Computed values

Q: What does DFT-LDA give for trigonal tellurium (space group P3₁21) (remark: doubtful: it relaxed to a cell whose proportions differ from the given one's by over 8%)?
A: The volume of the unit cell is 92.82 Å³ and the number of atoms in the cell is 3.

Task: estimate the PET-MAD-S 1.6 (machine-learned potential) result for rhombohedral Ag₃SnF₇ (silver tin fluoride) (space group R3m).
Answer: volume of the unit cell (hexagonal axes, 33 atoms) 460.4 Å³